Calculated properties

* ordered Mg0.5Cd0.5S (Cm): DFT (r2SCAN) electron Frohlich coupling 0.794, electron polaron binding 33 meV, electron polaron mass 0.27 m_e, hole Frohlich coupling 1.68, hole polaron binding 71 meV, hole polaron mass 1.3 m_e